{"formula": "SnGe2F6", "sg": "C2/c", "xc": "r2SCAN+rVV10", "stiffness matrix element C11 [GPa]": 27.0, "stiffness matrix element C12 [GPa]": 20.4, "stiffness matrix element C13 [GPa]": -0.1, "stiffness matrix element C22 [GPa]": 28.8, "stiffness matrix element C23 [GPa]": 8.2, "stiffness matrix element C33 [GPa]": 38.0}
{"formula": "Ti6Mn5Ga", "sg": "Immm", "xc": "r2SCAN meta-GGA", "ΔE_f [eV per atom]": -0.18}
{"formula": "CuBaO2", "sg": "Cmcm", "xc": "r2SCAN+U", "maximum magnetic moment on an individual atom [μB]": 0.55, "μ_0M_s [T]": 0.00, "E(lowest non-FM order) − E(FM) [meV per magnetic atom]": -163.6}
{"formula": "ZnIn2Te4", "sg": "I-4", "xc": "HSE06 hybrid DFT", "minimum direct CB1–CB2 splitting near the CBM (HSE06, up to 5 eV) [eV]": 0.29}
{"formula": "Al2Au8Ca", "sg": "C2/m", "xc": "r2SCAN meta-GGA", "unscreened Drude plasma energy [eV]": 5.22, "smallest principal value of unscreened ħω_p [eV]": 3.92, "−ε_1/ε_2 at 633 nm": 0.68, "solar absorptivity of the opaque material [%]": 30, "visible light transmittance of a 10 nm film [%]": 23, "hyperbolic window width [eV]": 0.00}
{"formula": "NbBa2N3", "sg": "C2/c", "xc": "r2SCAN shifted to the HSE06 gap", "photon energy at which the direct absorption coefficient reaches 1 μm⁻¹ [eV]": 3.00, "calculated onset–gap separation (E_onset − E_gap) [eV]": 0.08, "photon energy at which the direct absorption coefficient reaches 10 μm⁻¹ [eV]": 3.39, "direct-transition absorption coefficient α(589 nm) [per μm]": 0.00, "ideal solar conversion efficiency of a 0.5 micron thick PV cell without phonon-assisted absorption [%]": 4.4}
{"formula": "BaNbO3 (110)/copper indium diselenide (110) interface", "xc": "r2SCAN+rVV10", "shortest distance across the interface [Å]": 2.23, "interfacial dipole energy [eV]": -1.07}
{"formula": "LaZn5 (11-21)/aluminum nitride (10-10) contact", "xc": "r2SCAN+rVV10 with HSE06 band edges", "remark": "this method failed a lab check: a barrier's change between two metals on one substrate", "n-SBH [eV]": 2.83, "p-SBH [eV]": 2.82}
{"formula": "RhLa2Ge2", "sg": "C2/m", "xc": "r2SCAN meta-GGA", "C_abs/V of a small sphere in water (400–700 nm) [μm²/μm³]": 15, "C_abs/V of a small sphere in water (700–1350 nm) [μm²/μm³]": 6.1}
{"formula": "ScWN3", "sg": "P21/m", "case": "interstitial N, in equilibrium with the phases into which the crystal would decompose", "xc": "r2SCAN with HSE06 band edges", "remark": "further charges may be stable", "E_f(q = +3, E_F = E_VBM) [eV]": -1.31, "E_f(q = +2, E_F = E_VBM) [eV]": -0.20, "E_f(q = +1, E_F = E_VBM) [eV]": 0.70, "E_f(q = 0, E_F = E_VBM) [eV]": 2.21, "E_f(q = -1, E_F = E_VBM) [eV]": 4.49, "E_f(q = -2, E_F = E_VBM) [eV]": 7.62}
{"formula": "BaAu3Ga", "sg": "P4/nmm", "xc": "r2SCAN meta-GGA", "Au–Ga nearest-neighbor distance [Å]": 2.49, "Ba–Au nearest-neighbor distance [Å]": 3.51}
{"formula": "Ag3Cu3P2S8", "sg": "P1", "case": "Ho on the Ag site, 1a site (0.48, 0.3, 0.49), most favorable growth conditions for the defect", "xc": "r2SCAN with HSE06 band edges", "formation energy with the Fermi level at midgap [eV]": 2.83}